Crystal  Symmetry  Method  Result
K₃Cs₂H₅  C2/m, No. 12  r2SCAN+rVV10 shifted to the HSE06 gap  n∞ 1.64; optical dielectric constant 2.70; index of refraction at 589 nm 1.69; long-wavelength Δn 0.012; 589 nm birefringence 0.014; reciprocal dispersive power 17
ferroselite (iron diselenide)  -  r2SCAN shifted to the HSE06 gap  n∞ 3.79; optical dielectric constant 14.4; index of refraction at 589 nm 4.83; long-wavelength Δn 0.461; 589 nm birefringence 0.892; absorption threshold for vertical transitions at α = 1 μm⁻¹ 2.20 eV